Computed values

Calculations on CH3EuO7S in P41 with r²SCAN+rVV10 yield an electrons per atom (filled shells, C 2p) of 1.9, a band centre from the valence band top (filled shells, C 2p) of -5.81 eV, an electrons per atom (filled shells, S 3p) of 1.2, a band centre from the valence band top (filled shells, S 3p) of -6.14 eV, an electrons per atom (filled shells, O 2p) of 4.8 and a band centre from the valence band top (filled shells, O 2p) of -3.00 eV.
Calculations on Cu2MnSb in P4/mmm with r²SCAN yield an electrons per atom (filled shells, Sb 5p) of 4.0 and a band centre from the Fermi level (filled shells, Sb 5p) of -4.55 eV.
Calculations on Ba2AgAl4Ge3 in P-4m2 with r²SCAN yield an electrons per atom (filled shells, Ba 5p) of 5.9, a band centre from the Fermi level (filled shells, Ba 5p) of -13.99 eV, an electrons per atom (filled shells, Ag 4d) of 9.8, a band centre from the Fermi level (filled shells, Ag 4d) of -5.51 eV, an electrons per atom (filled shells, Al 3p) of 2.2 and a band centre from the Fermi level (filled shells, Al 3p) of -3.94 eV.
Calculations on AgIn₃ in Pm3̄m with r²SCAN yield an electrons per atom (filled shells, Ag 4d) of 9.7, a band centre from the Fermi level (filled shells, Ag 4d) of -5.53 eV, an electrons per atom (filled shells, In 5s) of 1.2, a band centre from the Fermi level (filled shells, In 5s) of -5.29 eV, an electrons per atom (filled shells, In 5p) of 1.9 and a band centre from the Fermi level (filled shells, In 5p) of -3.23 eV.
Calculations on In₃ThI₇ in Cm with r²SCAN+rVV10 yield an electrons per atom (filled shells, In 5s) of 1.9, a band centre from the valence band top (filled shells, In 5s) of -2.92 eV, an electrons per atom (filled shells, In 5p) of 1.0, an electrons per atom (filled shells, Th 6d) of 2.3, an electrons per atom (filled shells, Th 5f) of 0.6 and a band centre from the valence band top (filled shells, Th 5f) of -1.58 eV.
Calculations on ZrNiIrZn in I4̄m2 with r²SCAN yield an electrons per atom (filled shells, Zn 3d) of 9.9 and a band centre from the Fermi level (filled shells, Zn 3d) of -7.37 eV.
With r²SCAN+rVV10, we obtain for C₂₆H₃₆Al₂Cl₆N₂ in P1̄ an electrons per atom (filled shells, C 2p) of 3.0, a band centre from the valence band top (filled shells, C 2p) of -4.22 eV, an electrons per atom (filled shells, Cl 3p) of 5.5 and a band centre from the valence band top (filled shells, Cl 3p) of -2.15 eV.
With r²SCAN+U, we obtain for Zn₂FeV₃O₁₁ in P1̄ an electrons per atom (filled shells, O 2p) of 4.9 and a band centre from the valence band top (filled shells, O 2p) of -2.55 eV.
With r²SCAN+U, we obtain for SrVF₆ in P1̄ an electrons per atom (filled shells, V 3d) of 2.7, a band centre from the valence band top (filled shells, V 3d) of -4.16 eV, an electrons per atom (filled shells, F 2p) of 5.6 and a band centre from the valence band top (filled shells, F 2p) of -4.09 eV.
With r²SCAN+rVV10, we obtain for Sr4Ge2Bi5 in P2/m an electrons per atom (filled shells, Ge 4s) of 1.6, a band centre from the Fermi level (filled shells, Ge 4s) of -8.30 eV, an electrons per atom (filled shells, Ge 4p) of 3.3, a band centre from the Fermi level (filled shells, Ge 4p) of -2.42 eV, an electrons per atom (filled shells, Bi 6s) of 1.9 and a band centre from the Fermi level (filled shells, Bi 6s) of -10.78 eV.
With r²SCAN+rVV10, we obtain for MgN2Cl2 in C2/m an electrons per atom (filled shells, N 2p) of 3.0, a band centre from the valence band top (filled shells, N 2p) of -3.53 eV, an electrons per atom (filled shells, Cl 3p) of 5.7 and a band centre from the valence band top (filled shells, Cl 3p) of -1.16 eV.
Calculations on SrGdAgS3 in C2/m with r²SCAN yield an electrons per atom (filled shells, Ag 4d) of 9.8, a band centre from the valence band top (filled shells, Ag 4d) of -3.48 eV, an electrons per atom (filled shells, Gd 5d) of 1.8, an electrons per atom (filled shells, Gd 4f) of 7.1, a band centre from the valence band top (filled shells, Gd 4f) of -4.90 eV and an electrons per atom (filled shells, S 3p) of 5.0.
Calculations on RbCuNpS₃ in Cmcm with r²SCAN yield an electrons per atom (filled shells, Rb 4p) of 6.0, a band centre from the valence band top (filled shells, Rb 4p) of -10.78 eV, an electrons per atom (filled shells, Cu 3d) of 9.7, a band centre from the valence band top (filled shells, Cu 3d) of -1.94 eV, an electrons per atom (filled shells, Np 6d) of 2.4 and an electrons per atom (filled shells, Np 5f) of 4.0.
With r²SCAN, we obtain for Ca3Pt8Ag in R3m an electrons per atom (filled shells, Pt 5d) of 9.1, a band centre from the Fermi level (filled shells, Pt 5d) of -3.30 eV, an electrons per atom (filled shells, Ag 4d) of 9.9 and a band centre from the Fermi level (filled shells, Ag 4d) of -4.35 eV.
Calculations on Sr₂SbAs₂ in P4/mbm with r²SCAN+rVV10 yield an electrons per atom (filled shells, Sb 5s) of 1.8, a band centre from the Fermi level (filled shells, Sb 5s) of -8.85 eV, an electrons per atom (filled shells, Sb 5p) of 3.3, a band centre from the Fermi level (filled shells, Sb 5p) of -2.58 eV, an electrons per atom (filled shells, As 4s) of 1.8 and a band centre from the Fermi level (filled shells, As 4s) of -9.96 eV.
Calculations on Ba₃Ag₂In in Cmmm with r²SCAN yield an electrons per atom (filled shells, Ba 5p) of 6.0, a band centre from the Fermi level (filled shells, Ba 5p) of -14.25 eV, an electrons per atom (filled shells, Ag 4d) of 9.9, a band centre from the Fermi level (filled shells, Ag 4d) of -4.74 eV, an electrons per atom (filled shells, In 5s) of 1.7 and a band centre from the Fermi level (filled shells, In 5s) of -5.00 eV.
With r²SCAN, we obtain for Ca₂IrInN in P4/mmm an electrons per atom (filled shells, N 2p) of 4.3 and a band centre from the Fermi level (filled shells, N 2p) of -5.33 eV.
With r²SCAN+U, we obtain for KLiPuO₃ in P2₁/m an electrons per atom (filled shells, K 3p) of 6.0, a band centre from the valence band top (filled shells, K 3p) of -13.63 eV, an electrons per atom (filled shells, Pu 6d) of 1.4, a band centre from the valence band top (filled shells, Pu 6d) of -3.66 eV, an electrons per atom (filled shells, Pu 5f) of 4.8 and a band centre from the valence band top (filled shells, Pu 5f) of -1.53 eV.
With r²SCAN, we obtain for Ca3Mg4Pt4 in Immm an electrons per atom (filled shells, Pt 5d) of 9.5 and a band centre from the Fermi level (filled shells, Pt 5d) of -3.09 eV.
With r²SCAN, we obtain for LaIn₃ in I4/mmm an electrons per atom (filled shells, In 5p) of 1.8 and a band centre from the Fermi level (filled shells, In 5p) of -2.35 eV.
Calculations on SrLaSn in P6₃/mmc with r²SCAN yield an electrons per atom (filled shells, Sn 5p) of 3.4 and a band centre from the Fermi level (filled shells, Sn 5p) of -2.07 eV.
Calculations on SrMgInSn2 in I-4m2 with r²SCAN yield an electrons per atom (filled shells, In 5s) of 1.2, a band centre from the Fermi level (filled shells, In 5s) of -6.04 eV, an electrons per atom (filled shells, In 5p) of 2.4, a band centre from the Fermi level (filled shells, In 5p) of -3.48 eV, an electrons per atom (filled shells, Sn 5s) of 1.6 and a band centre from the Fermi level (filled shells, Sn 5s) of -7.27 eV.
Calculations on TaSe in R3̄m with r²SCAN+rVV10 yield an electrons per atom (filled shells, Ta 5d) of 3.9, a band centre from the Fermi level (filled shells, Ta 5d) of -2.92 eV, an electrons per atom (filled shells, Se 4p) of 4.3 and a band centre from the Fermi level (filled shells, Se 4p) of -3.75 eV.
With r²SCAN, we obtain for half-Heusler YPdSb an electrons per atom (filled shells, Sb 5p) of 3.8 and a band centre from the valence band top (filled shells, Sb 5p) of -3.21 eV.